Simulation summary

According to r²SCAN+rVV10, Hf2NiGeTe5 (R3m) has a density of 7.89 g/cm³, an energy above competing phases of 78 meV/atom, a cohesive energy of 4.52 eV/atom and a states at Fermi level of 0.41 per eV per atom.

At the r²SCAN+rVV10 level, amorphous Ge26Se74 (remark: a learned potential made the glass) shows a density of 4.14 g/cm³.

According to r²SCAN+U, Y2Mn2O5 (Pnma) has a density of 5.10 g/cm³ and an energy above competing phases of 95 meV/atom.

According to r²SCAN+rVV10, amorphous Bi0.63W0.37Ox (remark: a learned potential made the glass) has a density of 7.712 g/cm³, a Young's modulus of 43.273 GPa, a mean coordination of the cations of 5.438, a mean bond length of 2.149 Å and a formation energy of -1.826 eV/atom.

According to r²SCAN+rVV10, AuAgF5 (C2) has a density of 6.71 g/cm³, an energy above competing phases of 42 meV/atom and a cohesive energy of 2.86 eV/atom.

When TiCu (amorphous) is measured, the density is 6.25 g/cm³. According to GGA-PBEsol, CsCl-type TiCu has a density of 6.576 g/cm³, a mean distance to the nearest neighbour of 2.634 Å, a lattice constant a of 3.041 Å and a mean distance from the Ti site to its 8 nearest neighbours of 2.634 Å.

According to r²SCAN+U, Fe2CuBa2F14 (C2/c) (remark: elastically unstable) has a density of 4.38 g/cm³.

At the r²SCAN+rVV10 level, amorphous Te0.6As0.2S0.13Se0.07 (remark: a learned potential made the glass) shows a density of 5.11 g/cm³.

According to r²SCAN, Na3Co3Ge4O14 (Cm) has a density of 4.63 g/cm³, an energy above competing phases of 4 meV/atom and a cohesive energy of 4.75 eV/atom.

At the r²SCAN+rVV10 level, scandium thiophosphate (C2/c) shows a density of 2.40 g/cm³, an energy above competing phases of 19 meV/atom and a cohesive energy of 4.42 eV/atom.

According to r²SCAN, WHfB4 (Pbam) (spin-unpolarized) has a density of 11.48 g/cm³, a cohesive energy of 7.04 eV/atom and a states at Fermi level of 0.314 per eV per atom.

According to r²SCAN+rVV10, amorphous silicon-arsenic-selenium (40 at.% Si, 20 at.% As and 40 at.% Se) (remark: a learned potential made the glass) has a density of 3.475 g/cm³, a Young's modulus of 29.479 GPa, a mean coordination of 3.007, a mean bond length of 2.347 Å and a formation energy of -0.181 eV/atom.

At the r²SCAN+rVV10 level, Pt2Y3Ca (Pmc21) shows a density of 7.70 g/cm³, an energy above competing phases of 19 meV/atom, a cohesive energy of 5.50 eV/atom and a states at Fermi level of 0.95 per eV per atom.

Experimentally, CaMoO4 (I41/a) has a density of 4.28 g/cm³ (scheelite). According to r²SCAN+rVV10, scheelite-type calcium molybdate (I41/a) has a density of 4.35 g/cm³, an energy above competing phases of -204 meV/atom and a cohesive energy of 6.05 eV/atom.

According to a learned potential, amorphous S0.67Ge0.21Si0.12 has a density of 2.072 g/cm³, a number density of 31.111 atoms/nm³ and a mean coordination of 2.663.

According to r²SCAN, Ga4As3F3 (Cm) has a density of 5.009 g/cm³, a mean distance to the nearest neighbour of 2.121 Å, a lattice constant a of 13.35 Å, a lattice constant b of 4.039 Å, a lattice constant c of 6.896 Å and a β of the conventional cell of 91.48 °.

According to a learned potential, amorphous silicon strontium magnesium lanthanum oxynitride (Si0.38Sr0.31Mg0.22La0.09O1.28N0.096) has a density of 3.756 g/cm³, a number density of 69.382 atoms/nm³ and a mean coordination of the cations of 5.361.

At the r²SCAN+rVV10 level, NaGeTaO5 (C2/c) shows a density of 5.85 g/cm³, an energy above competing phases of 17 meV/atom and a cohesive energy of 5.98 eV/atom.

As measured, Cu2ZnSnSe4 (I-4) has a density of 5.657 g/cm³ (tetragonal, single crystal, grown by chemical transport, X-ray density). At the r²SCAN level, kesterite Cu2ZnSnSe4 (I-4) shows a density of 5.63 g/cm³, an energy above competing phases of 6 meV/atom and a cohesive energy of 3.30 eV/atom.

According to GGA-PBEsol, PtHf15C8N8 (P1) has a density of 13.36 g/cm³, an energy above competing phases of 127 meV/atom and a states at Fermi level of 0.18 per eV per atom.

At the r²SCAN level, IrRhSrP2 (P3221) shows a density of 7.99 g/cm³, an energy above competing phases of -12 meV/atom and a cohesive energy of 5.31 eV/atom.

In experiments on SnMnF6 (LiSbF6 type, R-3), the density is 3.98 g/cm³ (pycnometry). According to r²SCAN+U, SnMnF6 (Fm-3m) has a density of 3.54 g/cm³.

At the r²SCAN level, LuB3O6 (Pca21) shows a density of 6.04 g/cm³, an energy above competing phases of 56 meV/atom and a cohesive energy of 6.85 eV/atom.

At the r²SCAN level, Ga2In4Sr (Cmmm) (remark: elastically unstable) shows a density of 6.38 g/cm³.

At the r²SCAN level, FeTcTi2 (Fm-3m) shows a density of 7.43 g/cm³, an energy above competing phases of 6 meV/atom, a cohesive energy of 5.45 eV/atom and a states at Fermi level of 0.47 per eV per atom.

At the r²SCAN level, Au3Mg2Sc (P-3m1) shows a density of 10.45 g/cm³, an energy above competing phases of 8 meV/atom, a cohesive energy of 3.67 eV/atom and a states at Fermi level of 0.42 per eV per atom.

According to r²SCAN, Mo4AlN8 (P-1) (spin-unpolarized) has a density of 5.22 g/cm³ and a cohesive energy of 5.43 eV/atom.

According to r²SCAN, NaAlSe2 (R-3m) has a density of 4.131 g/cm³, a mean distance to the nearest neighbour of 2.677 Å, a lattice constant a of 3.749 Å, a lattice constant c of 20.60 Å and a mean distance from the Se site to its 3 nearest neighbours of 2.581 Å.

At the r²SCAN level, Mg3GeN3 (R-3) shows a density of 3.35 g/cm³, an energy above competing phases of 133 meV/atom and a cohesive energy of 4.02 eV/atom.

Experiment gives Y2Si2O7 (C2/m) a density of 4.02 g/cm³ (β, theoretical (X-ray) density). At the r²SCAN level, thortveitite-type yttrium disilicate shows a density of 4.01 g/cm³, an energy above competing phases of -23 meV/atom and a cohesive energy of 6.91 eV/atom.

At the GGA-PBEsol level, Hf2RuRh (P4/mmm) (1 + 1 superlattice) shows a density of 13.90 g/cm³, a mean distance to the nearest neighbour of 2.791 Å, a lattice constant a of 3.241 Å, a lattice constant c of 6.379 Å, a mean distance from Rh to its 8 nearest neighbours of 2.795 Å and a mean distance from Ru to its 8 nearest neighbours of 2.789 Å.

At the r²SCAN+rVV10 level, amorphous La0.59Si0.41Ox (remark: a learned potential made the glass) shows a density of 5.056 g/cm³, a Young's modulus of 71.890 GPa, a mean coordination of the cations of 5.942, a mean bond length of 2.276 Å and a formation energy of -3.499 eV/atom.